Computed values

At the DFT (r2SCAN) level, holmium hydride oxide (space group F$\bar{4}$3m, #216) (at 300 K) shows a median free path (heat carriers) of 110 nm, a median speed (heat carriers) of 3.0 km/s and a median lifetime (heat carriers) of 29 ps.

At the r2SCAN+U level, YTiSi2O7 (space group C2) (at 300 K) shows a median free path (heat carriers) of 38 nm, a median speed (heat carriers) of 3.6 km/s and a median lifetime (heat carriers) of 8.3 ps.

According to DFT (r2SCAN), Ca3FeN3 (space group P63/m) (at 300 K) has a median free path (heat carriers) of 37 nm, a median speed (heat carriers) of 3.7 km/s and a median lifetime (heat carriers) of 8.3 ps.

According to r2SCAN+rVV10, Bi2OS2 (space group C2/m) (at 300 K) has a median free path (heat carriers) of 13 nm, a median speed (heat carriers) of 1.7 km/s and a median lifetime (heat carriers) of 8.9 ps.

According to DFT (r2SCAN), Na$_{5}$TaO$_{5}$ (space group C2/c, #15) (at 600 K) has a median free path (heat carriers) of 8.4 nm, a median speed (heat carriers) of 2.7 km/s and a median lifetime (heat carriers) of 2.8 ps.

At the DFT (r2SCAN) level, lithium metaborate (space group I$\bar{4}$2d, #122) (at 600 K) shows a median free path (heat carriers) of 23 nm, a median speed (heat carriers) of 6.1 km/s and a median lifetime (heat carriers) of 3.2 ps.

According to r2SCAN+rVV10, Sr2Ca2As2O (space group I4/mmm) (at 600 K) has a median free path (heat carriers) of 13 nm, a median speed (heat carriers) of 2.9 km/s and a median lifetime (heat carriers) of 4.5 ps.

At the DFT (r2SCAN) level, NaEuCu$_{2}$F$_{8}$ (space group I422, #97) (at 300 K) shows a median free path (heat carriers) of 17 nm, a median speed (heat carriers) of 2.3 km/s and a median lifetime (heat carriers) of 6.5 ps.